Hf3FeIr2 (No. 123), +1.2% biaxial strain parallel to (001) | GGA-PBEsol | spin polarisation near the Fermi level: 25.30 % | largest spin moment on one atom: 0.867 μB | energy relative to the unstrained cell: 2.446 meV/atom | mean in-plane stress, positive in tension: 2.764 GPa
CoCuAu8 (Cmmm) | r2SCAN+rVV10 (remark: not the ground state) | spin polarisation near the Fermi level: -0.85 % | largest spin moment on one atom: 1.946 μB
NbFe3Te4 (No. 215) | GGA-PBEsol | spin polarisation near the Fermi level: -83.71 % | largest spin moment on one atom: 2.852 μB